Computed values

## SmBiO<sub>2</sub>Br<sub>2</sub> [P4mm]
DFT-r2SCAN results
remark: other calculations of this phase find no net moment
magnetic moment: 5.00 μB per formula unit

## BaSrZrNbO<sub>6</sub> [P4mm]
DFT-PBEsol results
magnetic moment: 0.00 μB per formula unit

## copper chromium fluoride Cu<sub>3</sub>CrF<sub>12</sub> [R-3]
r2SCAN+U results
magnetic moment: 0.00 μB per formula unit

## lanthanum manganese vanadium oxide La<sub>2</sub>MnVO<sub>6</sub> [P4/mmm]
DFT-PBE results
remark: another spin order may be lower
magnetic moment: 5.07 μB per formula unit

## hafnium vanadium oxide Hf<sub>3</sub>VO<sub>8</sub> [Pmm2]
SCAN results
remark: another spin order may be lower
magnetic moment: 1.00 μB per formula unit

## yttrium zirconium tungsten nitride Y<sub>7</sub>ZrW<sub>4</sub>N<sub>16</sub> [Pm]
DFT-r2SCAN results
magnetic moment: 0.00 μB per formula unit

## iron copper sulfide FeCu<sub>4</sub>S<sub>4</sub> [I-42m]
DFT-HSE06 results
magnetic moment: 4.00 μB per formula unit

## GeSeS [I2<sub>1</sub>2<sub>1</sub>2<sub>1</sub>]
DFT-r2SCAN results
magnetic moment: 0.00 μB per formula unit

## LaRh<sub>3</sub>Zn<sub>2</sub> intermetallic [P6/mmm]
DFT-r2SCAN results
magnetic moment: 0.00 μB per formula unit

## cesium titanium vanadium oxide CsTi<sub>2</sub>V<sub>3</sub>O<sub>12</sub> [R-3c]
r2SCAN+U results
magnetic moment: 0.00 μB per formula unit

## CoPt<sub>4</sub> intermetallic [I4/mmm]
DFT (LDA) results
magnetic moment: 2.67 μB per formula unit

## vanadium oxide V<sub>6</sub>O<sub>11</sub> [Cmcm]
r2SCAN+U results
magnetic moment: 8.00 μB per formula unit

## Yb2SnS4 [Cmmm]
DFT-r2SCAN results
remark: the magnetic order is undecided
magnetic moment: 0.60 μB per formula unit

## CuPtSbS3 [P212121]
DFT-r2SCAN results
magnetic moment: 0.00 μB per formula unit

## Mg<sub>3</sub>Ga<sub>2</sub>Te<sub>4</sub>O<sub>18</sub> [P321]
DFT-r2SCAN results
magnetic moment: 0.00 μB per formula unit

## half-Heusler LuNiSb [F-43m]
DFT-PBE results
magnetic moment: 0.00 μB per formula unit

## NaCrSSe [R3m]
PBE+U results
magnetic moment: 3.0 μB per formula unit

## La<sub>3</sub>Ac<sub>2</sub>Sb<sub>3</sub>As [P6<sub>3</sub>/mcm]
DFT-r2SCAN results
magnetic moment: 0.00 μB per formula unit

## Cr<sub>3</sub>Pt<sub>2</sub>Au<sub>3</sub> intermetallic [Cmmm]
DFT-PBEsol results
remark: not the ground state; doubtful: it relaxed to a cell whose proportions differ from the given one's by over 8%
magnetic moment: 11.28 μB per formula unit

## barium lead fluoride BaPb<sub>2</sub>F<sub>6</sub> [Immm]
DFT-r2SCAN results
magnetic moment: 0.00 μB per formula unit

## tetrasodium orthosilicate [Cmcm]
DFT-r2SCAN results
magnetic moment: 0.00 μB per formula unit

## LaCuIn<sub>5</sub> intermetallic [P4/mmm]
DFT-r2SCAN results
magnetic moment: 0.00 μB per formula unit

## magnesium zinc tungsten nitride Mg<sub>2</sub>ZnWN<sub>4</sub> [I-42m]
DFT-r2SCAN results
magnetic moment: 0.00 μB per formula unit

## MgFe<sub>3</sub>Ge<sub>2</sub>O<sub>8</sub> [C2/m]
DFT-r2SCAN results
magnetic moment: 0.00 μB per formula unit

## bismuth pyrotitanate [P2<sub>1</sub>2<sub>1</sub>2<sub>1</sub>]
r2SCANh results
magnetic moment: 0.00 μB per formula unit

## γ-BiBO [P2<sub>1</sub>/c]
DFT-r2SCAN results
magnetic moment: 0.00 μB per formula unit

## beta-Al2TiO5 [Cmcm]
DFT-HSE06 results
magnetic moment: 0.00 μB per formula unit

## MoO3 [R-3]
r2SCAN+U results
magnetic moment: 0.00 μB per formula unit

## Ti<sub>2</sub>TaNbCo<sub>8</sub> intermetallic [P3m1]
PBE+rVV10L results
remark: another spin order may be lower
magnetic moment: 3.83 μB per formula unit

## Sr4CoFeN4 [P21/m]
DFT-r2SCAN results
remark: the magnetic order is undecided
magnetic moment: 0.00 μB per formula unit

## cesium hexafluoroosmate(V) [R-3]
PBEsol+SOC results
remark: other calculations of this phase find no net moment
magnetic moment: 2.82 μB per formula unit

## wolframite nickel(II) tungstate
r2SCAN0 results
remark: in its own antiferromagnetic order
magnetic moment: 0.00 μB per formula unit